{"formula": "Ca2 Ir3 Pt1 Si4", "sg": "P-4m2", "xc": "DFT (r2SCAN)", "PDOS(E_F) of calcium 3d orbitals per eV per atom of Ca": 0.46, "PDOS(E_F) of iridium 5d orbitals per eV per atom of Ir": 0.57, "PDOS(E_F) of platinum 5d orbitals per eV per atom of Pt": 0.26, "PDOS(E_F) of silicon 3p orbitals per eV per atom of Si": 0.49}
{"formula": "Sb2 Se1 Te2", "sg": "P2_1/m", "xc": "DFT (PBEsol)", "softest optical mode frequency at q = 0 (negative if unstable) [1/cm]": 31.05}
{"formula": "Br3 I2 Tl5", "sg": "C2/m", "xc": "hybrid DFT (HSE06)", "theoretical minimum direct energy gap [eV]": 2.59, "theoretical band gap in the presence of spin-orbit coupling [eV]": 2.33, "theoretical minimum vertical band gap in the presence of SOC [eV]": 2.33}
{"formula": "junction between InAs0.9375Sb0.0625 and In0.75Al0.25As0.875Sb0.125, strained to InAs0.9375Sb0.0625 (110)", "xc": "HSE06+SOC", "conduction-band edge of In0.75Al0.25As0.875Sb0.125 above that of InAs0.9375Sb0.0625 [eV]": 0.256, "valence-band edge of InAs0.9375Sb0.0625 above that of In0.75Al0.25As0.875Sb0.125 [eV]": -0.004, "theoretical E_g(InAs0.9375Sb0.0625) [eV]": 0.207, "theoretical E_g(In0.75Al0.25As0.875Sb0.125) [eV]": 0.459}
{"formula": "PdZrAs2", "sg": "P4/nmm", "case": "(101) surface, 14.2 Å film", "xc": "DFT (PBEsol)", "surface formation energy [J/m²]": 1.30}
{"formula": "Ag3 Ba4 Sn1", "sg": "Pmm2", "xc": "DFT (r2SCAN)", "reflectance (λ = 450 nm) [%]": 36, "reflectance (λ = 550 nm) [%]": 46, "reflectance (λ = 633 nm) [%]": 52, "reflectance (λ = 650 nm) [%]": 53}
{"formula": "Na1 O12 P3 Sn2", "sg": "R-3c", "case": "Cr atom occupying a Sn lattice site", "xc": "r2SCAN with HSE06 band edges", "zero-phonon line (ZPL) for electron capture at q = 0 [eV]": 3.22, "d_FC (electron capture, initial charge state 0) [eV]": 0.90, "average phonon energy for electron capture in charge state 0 [meV]": 118, "lower-bound Huang-Rhys factor for capture of an electron by the defect with charge 0": 7.6, "classical activation energy for non-radiative electron capture by a centre of charge 0 [eV]": 1.50, "luminescence band maximum for radiative capture of an electron by the defect with charge 0 [eV]": 2.32}
{"formula": "Ga4 Sr1", "sg": "I4/mmm", "case": "(101) surface, outermost layer Sr, subsurface Ga and, on the other side, outermost layer Ga, subsurface Ga and Ga", "xc": "DFT (r2SCAN)", "average surface energy [J/m²]": 0.87, "average tensile surface stress (τ_11 + τ_22)/2 [N/m]": 1.2}
{"formula": "B1 F7 Sn2", "sg": "Pnma", "xc": "r2SCAN+rVV10", "formation energy relative to the convex hull [meV/atom]": 0.0, "E_coh [eV atom⁻¹]": 4.68, "density [g cm⁻³]": 4.15, "formation enthalpy with spin-orbit coupling [eV atom⁻¹]": -2.726}
{"formula": "a-HfSiO4", "case": "F atom occupying an O site", "xc": "hybrid DFT (HSE06)", "remark": "this method missed its lab check; a learned potential made the glass", "σ of the vertical level E − E_V over sites, q = 0 → +1 [eV]": 0.85, "σ of the vertical level E − E_V over sites, q = -1 → 0 [eV]": 1.32}
{"formula": "ThOs2", "sg": "Fd-3m", "xc": "DFT (r2SCAN)", "bulk modulus B [GPa]": 224}
{"formula": "C5H5F3N2O3", "sg": "P2_1/c", "xc": "r2SCAN+rVV10", "formation energy relative to the convex hull [meV/atom]": 155, "E_coh [eV atom⁻¹]": 4.81, "density [g cm⁻³]": 1.92}